Computed values

At the r²SCAN level, rhombohedral Sc$_{4}$RhAu$_{2}$Zn (R$\bar{3}$m) (remark: metallic, and in good metals electrons carry most of the heat) shows a bulk over shear modulus of 2.95, a longitudinal sound speed of 4.42 km/s, a transverse sound speed of 2.14 km/s, a mean sound speed of 2.40 km/s, a Debye temperature of 271 K and a minimum lattice thermal conductivity of 0.69 W/(m K).
At the r²SCAN level, TiMoSn4 (I4/mcm) (remark: metallic, and in good metals electrons carry most of the heat) shows a bulk over shear modulus of 1.64, a longitudinal sound speed of 4.92 km/s, a transverse sound speed of 2.85 km/s, a mean sound speed of 3.17 km/s, a Debye temperature of 338 K and a minimum lattice thermal conductivity of 0.76 W/(m K).
At the r2SCAN+rVV10 level, triclinic C$_{18}$H$_{32}$MnN$_{2}$O$_{8}$P$_{2}$ (P$\bar{1}$) shows a bulk over shear modulus of 2.37, a longitudinal sound speed of 4.33 km/s, a transverse sound speed of 2.25 km/s, a mean sound speed of 2.52 km/s, a Debye temperature of 363 K and a minimum lattice thermal conductivity of 1.1 W/(m K).
At the r²SCAN level, monoclinic Sc$_{2}$NiGe (P2$_{1}$/m) (remark: metallic, and in good metals electrons carry most of the heat) shows a bulk over shear modulus of 1.79, a longitudinal sound speed of 5.84 km/s, a transverse sound speed of 3.30 km/s, a mean sound speed of 3.67 km/s, a Debye temperature of 419 K and a minimum lattice thermal conductivity of 1.0 W/(m K).
At the r²SCAN level, orthorhombic Sc$_{6}$MgAl$_{5}$ (Cmmm) (remark: metallic, and in good metals electrons carry most of the heat) shows a bulk over shear modulus of 1.60, a longitudinal sound speed of 6.84 km/s, a transverse sound speed of 4.00 km/s, a mean sound speed of 4.43 km/s, a Debye temperature of 489 K and a minimum lattice thermal conductivity of 1.1 W/(m K).
According to r²SCAN, cubic Y$_{4}$ZnAl$_{12}$ (Im$\bar{3}$m) (remark: metallic, and in good metals electrons carry most of the heat) has a bulk over shear modulus of 1.61, a longitudinal sound speed of 6.03 km/s, a transverse sound speed of 3.51 km/s, a mean sound speed of 3.90 km/s, a Debye temperature of 433 K and a minimum lattice thermal conductivity of 1.0 W/(m K).
At the r²SCAN level, Na3IrO4 (Cmmm) shows a bulk over shear modulus of 1.65, a longitudinal sound speed of 5.19 km/s, a transverse sound speed of 3.00 km/s, a mean sound speed of 3.33 km/s, a Debye temperature of 439 K and a minimum lattice thermal conductivity of 1.2 W/(m K).
According to r²SCAN, tetragonal Hf$_{4}$NbC$_{5}$ (I4/m) (remark: metallic, and in good metals electrons carry most of the heat) has a bulk over shear modulus of 1.27, a longitudinal sound speed of 6.73 km/s, a transverse sound speed of 4.17 km/s, a mean sound speed of 4.60 km/s, a Debye temperature of 595 K and a minimum lattice thermal conductivity of 1.6 W/(m K).
At the r²SCAN level, hexagonal MgGa$_{2}$ (P6$_{3}$/mmc) (remark: metallic, and in good metals electrons carry most of the heat) shows a bulk over shear modulus of 3.78, a longitudinal sound speed of 4.10 km/s, a transverse sound speed of 1.81 km/s, a mean sound speed of 2.05 km/s, a Debye temperature of 231 K and a minimum lattice thermal conductivity of 0.62 W/(m K).
At the r²SCAN level, orthorhombic TaRhIrPt (Pmmm) (remark: metallic, and in good metals electrons carry most of the heat) shows a bulk over shear modulus of 1.86, a longitudinal sound speed of 5.33 km/s, a transverse sound speed of 2.98 km/s, a mean sound speed of 3.32 km/s, a Debye temperature of 401 K and a minimum lattice thermal conductivity of 1.0 W/(m K).
At the r²SCAN level, Cu6As4S9 (P1) shows a bulk over shear modulus of 2.21, a longitudinal sound speed of 4.84 km/s, a transverse sound speed of 2.57 km/s, a mean sound speed of 2.87 km/s, a Debye temperature of 320 K and a minimum lattice thermal conductivity of 0.78 W/(m K).
According to r²SCAN, orthorhombic Sc$_{6}$RuGa$_{5}$ (Cmmm) (remark: metallic, and in good metals electrons carry most of the heat) has a bulk over shear modulus of 1.96, a longitudinal sound speed of 5.42 km/s, a transverse sound speed of 2.98 km/s, a mean sound speed of 3.33 km/s, a Debye temperature of 377 K and a minimum lattice thermal conductivity of 0.92 W/(m K).
According to r²SCAN, tetragonal Na$_{4}$Mg$_{3}$H$_{10}$ (I4/mmm) has a bulk over shear modulus of 1.27, a longitudinal sound speed of 7.11 km/s, a transverse sound speed of 4.41 km/s, a mean sound speed of 4.86 km/s, a Debye temperature of 639 K and a minimum lattice thermal conductivity of 1.7 W/(m K).
At the r2SCAN+rVV10 level, monoclinic SnAs$_{3}$Te$_{6}$ (P2$_{1}$/m) (remark: metallic, and in good metals electrons carry most of the heat) shows a bulk over shear modulus of 2.02, a longitudinal sound speed of 2.59 km/s, a transverse sound speed of 1.41 km/s, a mean sound speed of 1.58 km/s, a Debye temperature of 150 K and a minimum lattice thermal conductivity of 0.31 W/(m K).
At the r²SCAN level, Fe3CoP4 (Pm) (remark: metallic, and in good metals electrons carry most of the heat) shows a bulk over shear modulus of 1.31, a longitudinal sound speed of 7.64 km/s, a transverse sound speed of 4.69 km/s, a mean sound speed of 5.18 km/s, a Debye temperature of 688 K and a minimum lattice thermal conductivity of 1.9 W/(m K).
According to r²SCAN, FePt3Cu2 (Cmmm) (remark: metallic, and in good metals electrons carry most of the heat) has a bulk over shear modulus of 2.78, a longitudinal sound speed of 4.52 km/s, a transverse sound speed of 2.23 km/s, a mean sound speed of 2.50 km/s, a Debye temperature of 312 K and a minimum lattice thermal conductivity of 0.87 W/(m K).
At the r²SCAN level, orthorhombic silver sulfocyanide (Pnnm) shows a bulk over shear modulus of 2.93, a longitudinal sound speed of 2.82 km/s, a transverse sound speed of 1.36 km/s, a mean sound speed of 1.53 km/s, a Debye temperature of 168 K and a minimum lattice thermal conductivity of 0.42 W/(m K).
According to r²SCAN, tetragonal Hf$_{3}$ZrFe$_{4}$ (P4/mmm) (remark: metallic, and in good metals electrons carry most of the heat) has a bulk over shear modulus of 1.90, a longitudinal sound speed of 4.69 km/s, a transverse sound speed of 2.61 km/s, a mean sound speed of 2.90 km/s, a Debye temperature of 346 K and a minimum lattice thermal conductivity of 0.88 W/(m K).
According to r²SCAN, monoclinic Y$_{5}$TaN$_{6}$ (C2/m) (remark: metallic, and in good metals electrons carry most of the heat) has a bulk over shear modulus of 1.36, a longitudinal sound speed of 7.30 km/s, a transverse sound speed of 4.45 km/s, a mean sound speed of 4.91 km/s, a Debye temperature of 612 K and a minimum lattice thermal conductivity of 1.6 W/(m K).
At the r²SCAN level, SrAu10Al2 (Fmmm) (remark: metallic, and in good metals electrons carry most of the heat) shows a bulk over shear modulus of 4.84, a longitudinal sound speed of 3.05 km/s, a transverse sound speed of 1.23 km/s, a mean sound speed of 1.39 km/s, a Debye temperature of 155 K and a minimum lattice thermal conductivity of 0.43 W/(m K).
According to r²SCAN, orthorhombic CaB$_{4}$S$_{7}$ (Pmn2$_{1}$) has a bulk over shear modulus of 1.23, a longitudinal sound speed of 6.78 km/s, a transverse sound speed of 4.23 km/s, a mean sound speed of 4.66 km/s, a Debye temperature of 553 K and a minimum lattice thermal conductivity of 1.3 W/(m K).
According to r2SCAN+U, alluaudite-type NaMnFe$_{2}$(PO$_{4}$)$_{3}$ has a bulk over shear modulus of 2.07, a longitudinal sound speed of 6.97 km/s, a transverse sound speed of 3.78 km/s, a mean sound speed of 4.22 km/s, a Debye temperature of 555 K and a minimum lattice thermal conductivity of 1.6 W/(m K).
At the r²SCAN level, Li2ZrF6 (P-31m) shows a bulk over shear modulus of 1.59, a longitudinal sound speed of 5.73 km/s, a transverse sound speed of 3.35 km/s, a mean sound speed of 3.72 km/s, a Debye temperature of 498 K and a minimum lattice thermal conductivity of 1.4 W/(m K).
According to r²SCAN, Sc2MgPt9 (P4/mmm) (remark: metallic, and in good metals electrons carry most of the heat) has a bulk over shear modulus of 2.30, a longitudinal sound speed of 4.51 km/s, a transverse sound speed of 2.36 km/s, a mean sound speed of 2.64 km/s, a Debye temperature of 315 K and a minimum lattice thermal conductivity of 0.82 W/(m K).